DFT results

compound  space group  functional  result
hexagonal Zr₃Ti₃CoAs₂  P-62m  r²SCAN  unit cell volume 156.5 Å³; number of atoms in the cell 9
hexagonal NaB₂  P6/mmm  PBE  unit cell volume (3 atoms) 34.47 Å³
trigonal Li₂HfN₂  P-3m1  r²SCAN+rVV10  cell volume V 49.05 Å³; number of formula units Z 1
RuCo3Si8  C2/m  PBEsol  volume of the unit cell (Z = 2) 313.5 Å³
tetragonal HfZrMoGa  P4mm  HSE06  volume of the conventional unit cell 74.54 Å³; number of atoms in the cell 4
RuBi2  Pnnm  r²SCAN  volume of the conventional unit cell 144.4 Å³; number of formula units Z 2
PtBr3  P321  PBEsol  unit cell volume (Z = 3) 317.0 Å³
orthorhombic La₂RuGe  Amm2  HSE06  unit-cell volume 203.5 Å³; number of atoms in the cell 8